Calculated properties

According to r2SCAN with spin–orbit coupling, FrRbH2Cl4 in I422 has a valence-band spin-splitting energy of 72 meV, a spin-splitting coefficient αVB of 0.34 eV Å and a conduction-electron spin splitting of 0.00 meV.
According to r2SCAN with spin–orbit coupling, Ba2YInO5 in Cmc21 has a valence-band spin-splitting energy of 0.00 meV and a conduction-electron spin splitting of 0.00 meV.
According to r2SCAN with spin–orbit coupling, Ag2Se in Pnma has a valence-band spin-splitting energy of 0.00 meV, a spin-splitting coefficient αVB of 0.00 eV Å, a conduction-electron spin splitting of 0.00 meV and a conduction-band spin-splitting constant α of 0.00 eV Å.
According to r2SCAN with spin–orbit coupling, Cs3RbCu2P2 in Pm has a valence-band spin-splitting energy of 0.00 meV and a conduction-electron spin splitting of 0.00 meV.
According to r2SCAN with spin–orbit coupling, Bi2O2S in C2/c has a valence-band spin-splitting energy of 0.00 meV, a spin-splitting coefficient αVB of 0.00 eV Å, a conduction-electron spin splitting of 0.00 meV and a conduction-band spin-splitting constant α of 0.00 eV Å.
At the r2SCAN with spin–orbit coupling level, Al2TeSe2 in I41md shows a valence-band spin-splitting energy of 0.00 meV, a conduction-electron spin splitting of 0.00 meV and a conduction-band spin-splitting constant α of 0.11 eV Å.
At the r2SCAN with spin–orbit coupling level, TlAcF4 in I41/amd shows a valence-band spin-splitting energy of 0.00 meV, a spin-splitting coefficient αVB of 0.00 eV Å, a conduction-electron spin splitting of 0.00 meV and a conduction-band spin-splitting constant α of 0.00 eV Å.
At the r2SCAN with spin–orbit coupling level, K2Tl3InCl6 in C2/m shows a valence-band spin-splitting energy of 0.00 meV, a spin-splitting coefficient αVB of 0.00 eV Å, a conduction-electron spin splitting of 0.00 meV and a conduction-band spin-splitting constant α of 0.00 eV Å.
According to r2SCAN with spin–orbit coupling, AgAuF4 in I4/mcm has a valence-band spin-splitting energy of 0.00 meV, a spin-splitting coefficient αVB of 0.00 eV Å, a conduction-electron spin splitting of 0.00 meV and a conduction-band spin-splitting constant α of 0.00 eV Å.
At the r2SCAN with spin–orbit coupling level, C10H12AgN3O6 in P-1 shows a valence-band spin-splitting energy of 0.00 meV, a spin-splitting coefficient αVB of 0.00 eV Å, a conduction-electron spin splitting of 0.00 meV and a conduction-band spin-splitting constant α of 0.00 eV Å.
According to r2SCAN with spin–orbit coupling, RbHgBrF2 in P21/m has a valence-band spin-splitting energy of 0.00 meV, a spin-splitting coefficient αVB of 0.00 eV Å, a conduction-electron spin splitting of 0.00 meV and a conduction-band spin-splitting constant α of 0.00 eV Å.
At the r2SCAN with spin–orbit coupling level, Cs3HgH5 in I4/mcm shows a valence-band spin-splitting energy of 0.00 meV, a spin-splitting coefficient αVB of 0.00 eV Å, a conduction-electron spin splitting of 0.00 meV and a conduction-band spin-splitting constant α of 0.00 eV Å.
At the r2SCAN with spin–orbit coupling level, boehmite (AlO(OH)) in Cmc21 shows a valence-band spin-splitting energy of 0.00 meV and a conduction-electron spin splitting of 0.00 meV.
According to r2SCAN with spin–orbit coupling, RbCa2NpO6 in R3 has a valence-band spin-splitting energy of 44 meV, a spin-splitting coefficient αVB of 0.21 eV Å and a conduction-electron spin splitting of 29 meV.
At the r2SCAN with spin–orbit coupling level, LiRhGeO4 in Imma shows a valence-band spin-splitting energy of 0.00 meV, a spin-splitting coefficient αVB of 0.00 eV Å, a conduction-electron spin splitting of 0.00 meV and a conduction-band spin-splitting constant α of 0.00 eV Å.
At the r2SCAN with spin–orbit coupling level, BaAsSe2F in P-1 shows a valence-band spin-splitting energy of 0.00 meV, a spin-splitting coefficient αVB of 0.00 eV Å, a conduction-electron spin splitting of 0.00 meV and a conduction-band spin-splitting constant α of 0.00 eV Å.
According to r2SCAN with spin–orbit coupling, CsCdScO3 in Cmcm has a valence-band spin-splitting energy of 0.00 meV, a spin-splitting coefficient αVB of 0.00 eV Å, a conduction-electron spin splitting of 0.00 meV and a conduction-band spin-splitting constant α of 0.00 eV Å.
According to r2SCAN with spin–orbit coupling, LiBSe3 in P-1 has a valence-band spin-splitting energy of 0.00 meV, a spin-splitting coefficient αVB of 0.00 eV Å, a conduction-electron spin splitting of 0.00 meV and a conduction-band spin-splitting constant α of 0.00 eV Å.
According to r2SCAN with spin–orbit coupling, TlCa2AcSe4 in P2/m has a valence-band spin-splitting energy of 0.00 meV, a spin-splitting coefficient αVB of 0.00 eV Å, a conduction-electron spin splitting of 0.00 meV and a conduction-band spin-splitting constant α of 0.00 eV Å.
According to r2SCAN with spin–orbit coupling, CsAgCl2 in Cmcm has a valence-band spin-splitting energy of 0.00 meV, a spin-splitting coefficient αVB of 0.00 eV Å, a conduction-electron spin splitting of 0.00 meV and a conduction-band spin-splitting constant α of 0.00 eV Å.
According to r2SCAN with spin–orbit coupling, NaCdF3 in R3c has a valence-band spin-splitting energy of 0.00 meV and a conduction-electron spin splitting of 0.00 meV.
According to r2SCAN with spin–orbit coupling, wurtzite Ge0.5Si0.5 has a valence-band spin-splitting energy of 0.00 meV, a conduction-electron spin splitting of 0.00 meV and a conduction-band spin-splitting constant α of 0.08 eV Å.
According to r2SCAN with spin–orbit coupling, La2(HPO3)3 in Pnma has a valence-band spin-splitting energy of 0.00 meV, a spin-splitting coefficient αVB of 0.00 eV Å, a conduction-electron spin splitting of 0.00 meV and a conduction-band spin-splitting constant α of 0.00 eV Å.
At the r2SCAN with spin–orbit coupling level, C13H18N2O2S in P-1 shows a valence-band spin-splitting energy of 0.00 meV, a spin-splitting coefficient αVB of 0.00 eV Å, a conduction-electron spin splitting of 0.00 meV and a conduction-band spin-splitting constant α of 0.00 eV Å.
According to r2SCAN with spin–orbit coupling, Na3Li(NO3)4 in R32 has a valence-band spin-splitting energy of 1 meV and a conduction-electron spin splitting of 0.00 meV.
At the r2SCAN with spin–orbit coupling level, Rb2AuAsS4 in P21/m shows a valence-band spin-splitting energy of 0.00 meV, a spin-splitting coefficient αVB of 0.00 eV Å, a conduction-electron spin splitting of 0.00 meV and a conduction-band spin-splitting constant α of 0.00 eV Å.
According to r2SCAN with spin–orbit coupling, Nb2RhIrSn2 in Pm has a valence-band spin-splitting energy of 0.00 meV, a spin-splitting coefficient αVB of 0.13 eV Å and a conduction-electron spin splitting of 0.00 meV.
According to r2SCAN with spin–orbit coupling, NaLiWS4 in Cmcm has a valence-band spin-splitting energy of 0.00 meV, a spin-splitting coefficient αVB of 0.00 eV Å, a conduction-electron spin splitting of 0.00 meV and a conduction-band spin-splitting constant α of 0.00 eV Å.
At the r2SCAN with spin–orbit coupling level, C13H17NO3 in Cc shows a valence-band spin-splitting energy of 0.00 meV and a conduction-electron spin splitting of 0.00 meV.
According to r2SCAN with spin–orbit coupling, Ba2AuP in R3m has a valence-band spin-splitting energy of 26 meV, a spin-splitting coefficient αVB of 0.22 eV Å, a conduction-electron spin splitting of 42 meV and a conduction-band spin-splitting constant α of 0.50 eV Å.
According to r2SCAN with spin–orbit coupling, CaGaSb in Pnma has a valence-band spin-splitting energy of 0.00 meV, a spin-splitting coefficient αVB of 0.00 eV Å, a conduction-electron spin splitting of 0.00 meV and a conduction-band spin-splitting constant α of 0.00 eV Å.
According to r2SCAN with spin–orbit coupling, NaAl2O2(PO4) in C2/c has a valence-band spin-splitting energy of 0.00 meV, a spin-splitting coefficient αVB of 0.00 eV Å, a conduction-electron spin splitting of 0.00 meV and a conduction-band spin-splitting constant α of 0.00 eV Å.